Computed values

Compound & Symmetry & Theory & Result & experiment \\
\hline
Rh5Ga2P & Pbam & DFT-r2SCAN & energy above the ground-state hull 28 meV atom⁻¹; E_coh 5.19 eV/atom; N(EF) 0.58 per eV per atom; bare Sommerfeld coefficient 10.88 mJ/(mol K²); ρ 10.5 g/cm3 & - \\
Ba3CaAu & Pm-3m & DFT-r2SCAN & energy above the ground-state hull 68 meV atom⁻¹; E_coh 2.62 eV/atom; N(EF) 0.71 per eV per atom; bare Sommerfeld coefficient 8.40 mJ/(mol K²); ρ 4.00 g/cm3; spin-orbit-corrected formation energy per atom -0.302 eV/atom & - \\
HoPdAl & Pnma & DFT-r2SCAN & energy above the ground-state hull 0.0 meV atom⁻¹; N(EF) 0.41 per eV per atom; bare Sommerfeld coefficient 2.91 mJ/(mol K²); ρ 8.50 g/cm3 & - \\
Y3In2Al & P4/mmm & DFT-r2SCAN & energy above the ground-state hull 56 meV atom⁻¹; E_coh 4.00 eV/atom; N(EF) 0.43 per eV per atom; bare Sommerfeld coefficient 6.00 mJ/(mol K²); ρ 5.70 g/cm3 & - \\
TiCo2Ir & P4/mmm & DFT-r2SCAN & energy above the ground-state hull 77 meV atom⁻¹; E_coh 5.72 eV/atom; N(EF) 0.65 per eV per atom; bare Sommerfeld coefficient 6.08 mJ/(mol K²); ρ 11.63 g/cm3; spin-orbit-corrected formation energy per atom -0.398 eV/atom & - \\
Au7Al3 & P6_3mc & DFT-r2SCAN & energy above the ground-state hull 21 meV atom⁻¹; E_coh 3.75 eV/atom; N(EF) 0.30 per eV per atom; bare Sommerfeld coefficient 7.2 mJ/(mol K²); ρ 13.73 g/cm3; spin-orbit-corrected formation energy per atom -0.290 eV/atom & - \\
(O2)Zn2F5 & Cmmm & DFT-r2SCAN & energy above the ground-state hull 41 meV atom⁻¹; E_coh 3.15 eV/atom; N(EF) 0.39 per eV per atom; bare Sommerfeld coefficient 8.28 mJ/(mol K²); ρ 4.16 g/cm3 & - \\
BaYbIr2N2 & P-4m2 & DFT-r2SCAN & energy above the ground-state hull 54 meV atom⁻¹; E_coh 5.47 eV/atom; N(EF) 0.84 per eV per atom; bare Sommerfeld coefficient 11.94 mJ/(mol K²); ρ 10.96 g/cm3; spin-orbit-corrected formation energy per atom -0.823 eV/atom & - \\
MgRuP & P4/nmm & DFT-r2SCAN & energy above the ground-state hull 51 meV atom⁻¹; E_coh 4.44 eV/atom; N(EF) 0.52 per eV per atom; bare Sommerfeld coefficient 3.63 mJ/(mol K²); ρ 5.55 g/cm3 & - \\
Sc2Co3Rh & P63/mmc & DFT-r2SCAN & energy above the ground-state hull 61 meV atom⁻¹; E_coh 5.05 eV/atom; N(EF) 0.49 per eV per atom; bare Sommerfeld coefficient 6.96 mJ/(mol K²); ρ 7.13 g/cm3 & - \\
Hf3Mn2Ga4 & C2/m & DFT-r2SCAN & energy above the ground-state hull 48 meV atom⁻¹; E_coh 4.52 eV/atom; N(EF) 0.45 per eV per atom; bare Sommerfeld coefficient 9.45 mJ/(mol K²); ρ 10.06 g/cm3; spin-orbit-corrected formation energy per atom -0.422 eV/atom & - \\
Y6Pt13Ga4 & Im-3m & DFT-r2SCAN & energy above the ground-state hull 0.0 meV atom⁻¹; E_coh 5.95 eV/atom; N(EF) 0.27 per eV per atom; bare Sommerfeld coefficient 14.7 mJ/(mol K²); ρ 12.98 g/cm3; spin-orbit-corrected formation energy per atom -1.145 eV/atom & - \\
ZrIrPt2 & P4/mmm & DFT-r2SCAN & energy above the ground-state hull 29 meV atom⁻¹; E_coh 7.03 eV/atom; N(EF) 0.67 per eV per atom; bare Sommerfeld coefficient 6.32 mJ/(mol K²); ρ 17.54 g/cm3; spin-orbit-corrected formation energy per atom -0.961 eV/atom & - \\
SrRh6SiSb3 & P-6m2 & DFT-r2SCAN & energy above the ground-state hull 0.0 meV atom⁻¹; E_coh 4.94 eV/atom; N(EF) 0.36 per eV per atom; bare Sommerfeld coefficient 9.3 mJ/(mol K²); ρ 9.54 g/cm3; spin-orbit-corrected formation energy per atom -0.687 eV/atom & - \\
Ni2RuPt3 & Cmmm & DFT-r2SCAN & energy above the ground-state hull 56 meV atom⁻¹; E_coh 5.49 eV/atom; N(EF) 1.07 per eV per atom; bare Sommerfeld coefficient 15.12 mJ/(mol K²); ρ 16.37 g/cm3; spin-orbit-corrected formation energy per atom -0.048 eV/atom & - \\
KPt4Ge4 & I422 & DFT-r2SCAN & energy above the ground-state hull 0.0 meV atom⁻¹; E_coh 4.86 eV/atom; N(EF) 0.14 per eV per atom; bare Sommerfeld coefficient 2.97 mJ/(mol K²); ρ 10.33 g/cm3; spin-orbit-corrected formation energy per atom -0.478 eV/atom & - \\
Y2Ag2In & P4/mbm & DFT-r2SCAN & energy above the ground-state hull 8 meV atom⁻¹; E_coh 3.71 eV/atom; N(EF) 0.78 per eV per atom; bare Sommerfeld coefficient 9.15 mJ/(mol K²); ρ 7.09 g/cm3 & - \\
La6As5P & C2/m & r2SCAN+rVV10 & energy above the ground-state hull 2 meV atom⁻¹; E_coh 5.52 eV/atom; N(EF) 0.016 per eV per atom; bare Sommerfeld coefficient 0.5 mJ/(mol K²); ρ 5.88 g/cm3 & - \\
Mg3Al8 & C2/m & DFT-r2SCAN & energy above the ground-state hull 35 meV atom⁻¹; E_coh 3.05 eV/atom; N(EF) 0.37 per eV per atom; bare Sommerfeld coefficient 9.7 mJ/(mol K²); ρ 2.49 g/cm3 & - \\
Ca16Si17N34 & F-43m & DFT-r2SCAN & energy above the ground-state hull 48 meV atom⁻¹; E_coh 5.50 eV/atom; N(EF) 0.22 per eV per atom; bare Sommerfeld coefficient 34.2 mJ/(mol K²); ρ 3.14 g/cm3 & - \\
Sc5RhIn4 & P4/mmm & DFT-r2SCAN & energy above the ground-state hull 13 meV atom⁻¹; E_coh 4.17 eV/atom; N(EF) 0.52 per eV per atom; bare Sommerfeld coefficient 12.3 mJ/(mol K²); ρ 6.17 g/cm3 & - \\
Ta3Mo2Fe & P4/mmm & DFT-r2SCAN & energy above the ground-state hull 34 meV atom⁻¹; E_coh 6.76 eV/atom; N(EF) 0.56 per eV per atom; bare Sommerfeld coefficient 7.98 mJ/(mol K²); ρ 13.71 g/cm3; spin-orbit-corrected formation energy per atom -0.138 eV/atom & - \\
Pd5Pt & Cmmm & DFT-r2SCAN & energy above the ground-state hull 4 meV atom⁻¹; E_coh 4.38 eV/atom; N(EF) 1.44 per eV per atom; bare Sommerfeld coefficient 20.34 mJ/(mol K²); ρ 13.41 g/cm3; spin-orbit-corrected formation energy per atom -0.017 eV/atom & - \\
Ta3Co4B7 & Cmcm & DFT-r2SCAN & energy above the ground-state hull 7 meV atom⁻¹; E_coh 6.72 eV/atom; N(EF) 0.35 per eV per atom; bare Sommerfeld coefficient 11.6 mJ/(mol K²); ρ 11.12 g/cm3; spin-orbit-corrected formation energy per atom -0.572 eV/atom & - \\
ScZr3Sn2 & P-4m2 & DFT-r2SCAN & energy above the ground-state hull 69 meV atom⁻¹; E_coh 5.13 eV/atom; N(EF) 0.50 per eV per atom; bare Sommerfeld coefficient 7.14 mJ/(mol K²); ρ 6.65 g/cm3; spin-orbit-corrected formation energy per atom -0.528 eV/atom & - \\
TaCoGa2 & P4/mmm & DFT-r2SCAN & energy above the ground-state hull 109 meV atom⁻¹; E_coh 4.78 eV/atom; N(EF) 0.34 per eV per atom; bare Sommerfeld coefficient 3.24 mJ/(mol K²); ρ 11.32 g/cm3; spin-orbit-corrected formation energy per atom -0.185 eV/atom & - \\
V2W2Mo5 & P-1 & DFT-r2SCAN & energy above the ground-state hull 30 meV atom⁻¹; E_coh 6.01 eV/atom; N(EF) 0.47 per eV per atom; bare Sommerfeld coefficient 9.99 mJ/(mol K²); ρ 11.55 g/cm3; spin-orbit-corrected formation energy per atom -0.067 eV/atom & - \\
RuRh3 & Pm-3m & DFT-r2SCAN & energy above the ground-state hull 44 meV atom⁻¹; E_coh 5.62 eV/atom; N(EF) 1.14 per eV per atom; bare Sommerfeld coefficient 10.72 mJ/(mol K²); ρ 12.46 g/cm3 & Rh0.75Ru0.25 (alloy, Fm-3m): Sommerfeld coefficient = 4.385 mJ/(mol K²) (low-temperature specific heat) \\
MgZr3N & Pm-3m & DFT-r2SCAN & energy above the ground-state hull 34 meV atom⁻¹; E_coh 5.52 eV/atom; N(EF) 0.46 per eV per atom; bare Sommerfeld coefficient 5.45 mJ/(mol K²); ρ 5.62 g/cm3 & - \\
Ba12Au6Sn & Im-3 & DFT-r2SCAN & energy above the ground-state hull 37 meV atom⁻¹; E_coh 3.15 eV/atom; N(EF) 0.76 per eV per atom; bare Sommerfeld coefficient 34.0 mJ/(mol K²); ρ 6.33 g/cm3; spin-orbit-corrected formation energy per atom -0.605 eV/atom & - \\
CuAuZn2 & Pmmn & DFT-r2SCAN & energy above the ground-state hull 6 meV atom⁻¹; E_coh 2.73 eV/atom; N(EF) 0.26 per eV per atom; bare Sommerfeld coefficient 2.44 mJ/(mol K²); ρ 11.52 g/cm3; spin-orbit-corrected formation energy per atom -0.177 eV/atom & - \\
Zr2V3Ru & R-3m & DFT-r2SCAN & energy above the ground-state hull 0.0 meV atom⁻¹; E_coh 5.57 eV/atom; N(EF) 0.91 per eV per atom; bare Sommerfeld coefficient 12.90 mJ/(mol K²); ρ 7.32 g/cm3 & - \\